## AlInNa2SSe3 in P1, No. 1
DFT (r2SCAN) results
cell volume: 217.5 Å³
number of formula units Z: 1

## B20 CoGe in P213, No. 198
RPBE results
cell volume (Z = 4): 102.6 Å³

## Cu3P2Y in P-3m1, No. 164
DFT (r2SCAN) results
cell volume: 89.34 Å³
number of atoms in the cell: 6

## Co3Ge4Pd in C2/m, No. 12
HSE12s results
cell volume (Z = 2): 216.4 Å³

## PtCu2 in Fm-3m
WC results
cell volume (Z = 4): 187.5 Å³

## In2OY6 in Fm-3m, No. 225
DFT (r2SCAN) results
cell volume (36 atoms): 913.0 Å³

## Ge4HfSc in Amm2, No. 38
DFT (r2SCAN) results
cell volume: 216.7 Å³
number of atoms in the cell: 12

## NaCl-type BiPu
DFT (r2SCAN) results
cell volume (Z = 4): 270.9 Å³
volume per atom: 33.87 Å³

## Cu4K2O8Sr in Immm, No. 71
DFT (r2SCAN) results
cell volume: 459.0 Å³
number of formula units Z: 2

## AlCoCu in F-43m, No. 216
SevenNet-l3i5 (machine-learned potential) results
cell volume (Z = 4): 170.3 Å³

## CClFY2 in P321, No. 150
r2SCAN+rVV10 results
cell volume: 1339 Å³
number of atoms in the cell: 70
volume per atom: 19.13 Å³

## Ca2LaNbO6 in R3, No. 146
optB88-vdW results
cell volume (hexagonal axes, Z = 3): 437.9 Å³

## Mg2SeTe in R3m, No. 160
WC results
cell volume (hexagonal axes): 363.0 Å³
number of formula units Z: 3

## TiNbMoAl2 in P-1
DFT (r2SCAN) results
cell volume: 161.2 Å³
number of atoms in the cell: 10

## YBiO3 in Pnma
DFT (r2SCAN) results
cell volume (20 atoms): 301.2 Å³

## Br3Sr in R-3c, No. 167
DFT (r2SCAN) results
cell volume (hexagonal axes, Z = 6): 746.2 Å³

## RuSi2 in Fm-3m, No. 225
PET-OMat-S (machine-learned potential) results
cell volume (12 atoms): 183.1 Å³

## Ba2InNbO6 in Fm-3m
SevenNet-l3i5 (machine-learned potential) results
cell volume: 596.6 Å³
number of formula units Z: 4
volume per atom: 14.92 Å³

## Cd2Cu2Pd in R-3m, No. 166
PET-OMat-S (machine-learned potential) results
cell volume (hexagonal axes): 242.9 Å³
number of atoms in the cell: 15
volume per atom: 16.19 Å³

## AlCr3Li4O8 in P2/m, No. 10
r2SCAN+U results
cell volume: 136.8 Å³
number of atoms in the cell: 16

## Al2LaO6Y in P-3m1, No. 164
DFT (r2SCAN) results
cell volume (Z = 1): 126.3 Å³

## BCdMg in P-3m1, No. 164
DFT (r2SCAN) results
cell volume: 91.50 Å³
number of atoms in the cell: 6

## InO8W2Y in P-3m1, No. 164
hybrid DFT (HSE06) results
cell volume (12 atoms): 240.4 Å³

## B3Be4Mg in P4/mmm, No. 123
DFT (r2SCAN) results
cell volume: 68.56 Å³
number of formula units Z: 1